{"formula": "C20H20N2O8", "sg": "P-1, No. 2", "xc": "r²SCAN+rVV10", "theoretical smallest direct band-gap energy E_g,dir [eV]": 3.37}
{"formula": "YBi3Cr4O12", "sg": "Pm, No. 6", "xc": "HSE06", "theoretical smallest direct band-gap energy E_g,dir [eV]": 3.92, "theoretical band gap including spin-orbit coupling [eV]": 3.42}
{"formula": "CrHfO5", "sg": "C2221", "xc": "r²SCAN+rVV10", "theoretical smallest direct band-gap energy E_g,dir [eV]": 1.97}
{"formula": "FeAlBP3O12", "sg": "P-6, No. 174", "xc": "r²SCAN+U", "theoretical smallest direct band-gap energy E_g,dir [eV]": 2.87}
{"formula": "MgSO4·H2O", "sg": "C2/c, No. 15", "xc": "r2SCAN", "theoretical smallest direct band-gap energy E_g,dir [eV]": 6.45}
{"formula": "CeUCl6", "sg": "P-6", "xc": "HSE06", "theoretical smallest direct band-gap energy E_g,dir [eV]": 2.59}
{"formula": "PbAs2O4", "sg": "P21/c", "xc": "r2SCAN", "theoretical smallest direct band-gap energy E_g,dir [eV]": 3.31, "theoretical band gap including spin-orbit coupling [eV]": 3.13}
{"formula": "Gd3InO6", "sg": "Cmc21, No. 36", "xc": "HSE06", "theoretical smallest direct band-gap energy E_g,dir [eV]": 4.13}